DFT results

With PBE, we obtain for wurtzite CdO (P63mc) a volume of the unit cell of 68.20 Å³ and a number of atoms in the cell of 4.
Calculations on LiMg4CoF12 (P21) with r²SCAN yield a volume of the unit cell of 388.8 Å³ and a number of formula units Z of 2.
With PET-OMat-S (machine-learned potential), we obtain for Cr2N4TiV (Cm, #8) a volume of the unit cell (32 atoms) of 287.2 Å³.
With r²SCAN, we obtain for AlGaO4Sr (P21, #4) a volume of the unit cell (28 atoms) of 393.7 Å³.
Calculations on K2Lu2MnO5 (P3m1) with r²SCAN yield a volume of the unit cell of 294.8 Å³ and a number of formula units Z of 2.
Calculations on V3Te (Pm-3m) with MS0 yield a volume of the unit cell of 59.68 Å³ and a number of formula units Z of 1.
Calculations on AlInPSb (Pm, #6) with r²SCAN yield a volume of the unit cell of 218.0 Å³ and a number of atoms in the cell of 8.
With r2SCAN+SOC, we obtain for Cu3Pt (Fm-3m, #225) a volume of the unit cell of 200.8 Å³ and a number of atoms in the cell of 16.
Calculations on InSc2Zr (P4/mmm, #123) with HSE06 yield a volume of the unit cell (4 atoms) of 92.77 Å³.
With revPBE+D3(BJ), we obtain for Al2SSe (P-6m2, #187) a volume of the unit cell of 174.8 Å³, a number of formula units Z of 2 and a volume per atom of 21.86 Å³.
Calculations on B4CuY (Cmmm, #65) with PBE yield a volume of the unit cell (24 atoms) of 240.5 Å³ and a volume per atom of 10.02 Å³.
Calculations on AgCdMg2Sn4Sr2 (C222, #21) with LDA yield a volume of the unit cell of 514.4 Å³ and a number of formula units Z of 2.